First-principles data

Compound	Space group	Method	Result
trigonal PbGe6Si	P3m1	PET-MAD-S 1.6 (machine-learned potential)	unit-cell volume 198.0 Å³; number of formula units Z 1
hexagonal GaAsO2	P6_3/mmc	r2SCAN meta-GGA	cell volume (8 atoms) 96.00 Å³
CuAu-ordered In0.5Ga0.5Sb	-	DFT (PBE)	volume of the unit cell 132.8 Å³; number of atoms in the cell 4; volume per atom 33.20 Å³
monoclinic niobium tungsten sulfide (NbWS4)	P2/m	rVV10	unit cell volume (6 atoms) 116.7 Å³; volume per atom 19.45 Å³
Sc4Zr9S24	C2/m	r²SCAN+rVV10	cell volume (74 atoms) 1701 Å³
rhombohedral PbSnSSe	R3m	DFT-LDA	cell volume (hexagonal axes, 12 atoms) 300.4 Å³; volume per atom 25.04 Å³
trigonal Sn3ZrSSe7	P3m1	optB88-vdW	cell volume (12 atoms) 319.0 Å³
Al4PAs2Sb	Cmmm	PET-OMat-S (machine-learned potential)	volume of the unit cell 308.3 Å³; number of formula units Z 2
triclinic zinc tantalum vanadium oxide (Zn7Ta8VO28)	P1	PBE0	conventional cell volume 553.1 Å³; number of formula units Z 1
Ir2CoNi	C2/m	HSE06 hybrid DFT	conventional cell volume 105.3 Å³; number of formula units Z 2; volume per atom 13.16 Å³
NbRuCo2	Amm2	r2SCAN meta-GGA	unit cell volume (16 atoms) 204.7 Å³
MgTa3B8	P6/mmm	r2SCAN meta-GGA	unit cell volume (12 atoms) 110.9 Å³